DFT results

With r²SCAN+rVV10, we obtain for Cu2TcBr6 [R-3] an exfoliation energy per unit area of 17.6 meV Å⁻², an E_exfol/atom of 72 meV atom⁻¹, a monolayer ionization energy of 5.96 eV and an electron affinity E_EA of the free-standing monolayer of 5.21 eV.

Calculations on Pt2CoSe6 [C2/m, No. 12] with r²SCAN+rVV10 yield an exfoliation energy per unit area of 28.4 meV Å⁻², an E_exfol/atom of 108 meV atom⁻¹, an exfoliation energy for a more favorable stacking order of 37.2 meV Å⁻², a density of states D(E_F) of the free-standing layer of 0.39 per eV per atom and a monolayer WF of 5.70 eV.

With r²SCAN+D4, we obtain for AgHg2F3 [C2/m] an exfoliation energy per unit area of 35.5 meV Å⁻².

With r²SCAN+rVV10, we obtain for Sn2MnTe4 [R-3m, No. 166] an exfoliation energy per unit area of 20.91 meV Å⁻².

With r²SCAN+rVV10, we obtain for Hg5CsCl11 [C2/m, No. 12] an exfoliation energy per unit area of 22.8 meV Å⁻², an E_exfol/atom of 90 meV atom⁻¹ and a monolayer ionization energy of 7.55 eV.

With r²SCAN+rVV10, we obtain for Cu5SeS2 [I4/mmm, No. 139] an exfoliation energy per unit area of 26.5 meV Å⁻², an E_exfol/atom of 47 meV atom⁻¹, a density of states D(E_F) of the free-standing layer of 0.45 per eV per atom, a monolayer WF of 5.94 eV and a vertical distance between the top and bottom atoms of a layer of 6.50 Å.

With r²SCAN+rVV10, we obtain for CuSbS2 [Pnma, No. 62] an exfoliation energy per unit area of 46.4 meV Å⁻², an E_exfol/atom of 132 meV atom⁻¹, a monolayer ionization energy of 4.27 eV and an electron affinity E_EA of the free-standing monolayer of 3.67 eV.

Calculations on TaTe2 [R-3m, No. 166] with r²SCAN+rVV10 yield an exfoliation energy per unit area of 23.5 meV Å⁻², an E_exfol/atom of 92 meV atom⁻¹, an exfoliation energy for a more favorable stacking order of 24.2 meV Å⁻², a density of states D(E_F) of the free-standing layer of 0.48 per eV per atom and a monolayer WF of 4.50 eV.

With r²SCAN+rVV10, we obtain for Re2AgO8 [P-1, No. 2] an exfoliation energy per unit area of 19.0 meV Å⁻², an E_exfol/atom of 43 meV atom⁻¹ and a monolayer ionization energy of 8.49 eV.

Calculations on In2CdBr2Cl2 [C2/m, No. 12] with r²SCAN+rVV10 yield an exfoliation energy per unit area of 14.9 meV Å⁻², an E_exfol/atom of 66 meV atom⁻¹, a monolayer ionization energy of 6.12 eV and an electron affinity E_EA of the free-standing monolayer of 2.92 eV.

Calculations on Dy2S2IBr [Pmm2, No. 25] with r²SCAN+rVV10 (remark: 4f levels left out) yield an exfoliation energy per unit area of 12.4 meV Å⁻², an E_exfol/atom of 45 meV atom⁻¹, a vacuum level difference between the two sides of the monolayer of 0.01 eV, a vertical distance between the top and bottom atoms of a layer of 6.43 Å and a strain ε of the layer when freed from the bulk of -0.3 %.

With r²SCAN+rVV10, we obtain for MoTa2SeS5 [Cm, No. 8] an exfoliation energy per unit area of 23.5 meV Å⁻², an E_exfol/atom of 74 meV atom⁻¹, a density of states D(E_F) of the free-standing layer of 0.42 per eV per atom, a vacuum level difference between the two sides of the monolayer of 0.14 eV and a vertical distance between the top and bottom atoms of a layer of 3.27 Å.

With r²SCAN+U+rVV10, we obtain for Mo2SbO8 [P-3m1, No. 164] an exfoliation energy per unit area of 28.9 meV Å⁻² and an E_exfol/atom of 78 meV atom⁻¹.

Calculations on BiNiHf [Pmma, No. 51] with r²SCAN+rVV10 yield an exfoliation energy per unit area of 28.3 meV Å⁻², an E_exfol/atom of 61 meV atom⁻¹, an exfoliation energy for a more favorable stacking order of 29.5 meV Å⁻², a density of states D(E_F) of the free-standing layer of 0.49 per eV per atom and a monolayer WF of 4.20 eV.

Calculations on Sr2IrGa [R3m] with r²SCAN+rVV10 yield an exfoliation energy per unit area of 41.1 meV Å⁻², an E_exfol/atom of 164 meV atom⁻¹, a density of states D(E_F) of the free-standing layer of 0.62 per eV per atom, a monolayer WF of 2.70 eV and a vertical distance between the top and bottom atoms of a layer of 3.94 Å.

With r²SCAN+rVV10, we obtain for Cu2Ga2Se7Cl8 [C2/c] an exfoliation energy per unit area of 16.4 meV Å⁻², an E_exfol/atom of 55 meV atom⁻¹, a monolayer ionization energy of 5.83 eV, an electron affinity E_EA of the free-standing monolayer of 4.00 eV and a vertical distance between the top and bottom atoms of a layer of 10.11 Å.

With r2SCAN, we obtain for Rh2MgTe4 [C2/m, No. 12] an exfoliation energy per unit area of 9.8 meV Å⁻².

Calculations on ReAg2Br6 [R-3, No. 148] with r²SCAN+rVV10 yield an exfoliation energy per unit area of 15.0 meV Å⁻², an E_exfol/atom of 68 meV atom⁻¹ and a monolayer ionization energy of 6.36 eV.

With r²SCAN+D4, we obtain for LiI [I4/mmm, No. 139] an exfoliation energy per unit area of 4.8 meV Å⁻².

With r²SCAN+rVV10, we obtain for C3H2AgN3O2 [P2_1/c, No. 14] an exfoliation energy per unit area of 28.2 meV Å⁻², an E_exfol/atom of 27 meV atom⁻¹, a monolayer ionization energy of 6.46 eV and an electron affinity E_EA of the free-standing monolayer of 4.79 eV.

Calculations on monoclinic NbTe2 with r²SCAN+D4 yield an exfoliation energy per unit area of 23.72 meV Å⁻².

With r²SCAN+rVV10, we obtain for Bi2SeSI2 [Pm, No. 6] an exfoliation energy per unit area of 12.1 meV Å⁻², an E_exfol/atom of 63 meV atom⁻¹ and an exfoliation energy for a more favorable stacking order of 12.7 meV Å⁻².

With r²SCAN+U+rVV10, we obtain for ZrFeCl6 [C2/c, No. 15] an exfoliation energy per unit area of 11.7 meV Å⁻², an E_exfol/atom of 50 meV atom⁻¹, a monolayer ionization energy of 7.18 eV and an electron affinity E_EA of the free-standing monolayer of 4.42 eV.

Calculations on TaS5 [P2_1/m, No. 11] with r²SCAN+rVV10 yield an exfoliation energy per unit area of 18.03 meV Å⁻².

With r²SCAN+rVV10, we obtain for TaOAt2 [C2/m, No. 12] an exfoliation energy per unit area of 18.0 meV Å⁻², an E_exfol/atom of 67 meV atom⁻¹ and a monolayer ionization energy of 4.61 eV.

With r²SCAN+rVV10, we obtain for IrAlBr6 [C2, No. 5] an exfoliation energy per unit area of 13.7 meV Å⁻², an E_exfol/atom of 59 meV atom⁻¹ and a monolayer ionization energy of 6.40 eV.

With r²SCAN+rVV10, we obtain for IrNb2S6 [C2/m, No. 12] an exfoliation energy per unit area of 23.9 meV Å⁻², an E_exfol/atom of 77 meV atom⁻¹, a density of states D(E_F) of the free-standing layer of 0.27 per eV per atom, a monolayer WF of 6.04 eV and a vertical distance between the top and bottom atoms of a layer of 3.66 Å.

Calculations on C9H4FeN2O4 [P21/c] with r²SCAN+rVV10 yield an exfoliation energy per unit area of 28.0 meV Å⁻², an E_exfol/atom of 37 meV atom⁻¹, a monolayer ionization energy of 3.96 eV and an electron affinity E_EA of the free-standing monolayer of 2.87 eV.

With r²SCAN+rVV10, we obtain for ScPSe2S2 [P-1, No. 2] an exfoliation energy per unit area of 15.5 meV Å⁻², an E_exfol/atom of 54 meV atom⁻¹, a monolayer ionization energy of 6.34 eV and an electron affinity E_EA of the free-standing monolayer of 4.56 eV.

Calculations on ScTeCl [Pmmn, No. 59] with r²SCAN+rVV10 yield an exfoliation energy per unit area of 12.6 meV Å⁻², an E_exfol/atom of 47 meV atom⁻¹ and an exfoliation energy for a more favorable stacking order of 13.3 meV Å⁻².

With r²SCAN+rVV10, we obtain for MoCu2S4 [P-42m, No. 111] an exfoliation energy per unit area of 18.0 meV Å⁻², an E_exfol/atom of 74 meV atom⁻¹, an exfoliation energy for a more favorable stacking order of 19.6 meV Å⁻² and a monolayer ionization energy of 5.91 eV.

With r²SCAN+rVV10, we obtain for Sn2CaS5 [Pmmn, No. 59] an exfoliation energy per unit area of 15.3 meV Å⁻², an E_exfol/atom of 47 meV atom⁻¹, a monolayer ionization energy of 6.55 eV and an electron affinity E_EA of the free-standing monolayer of 4.80 eV.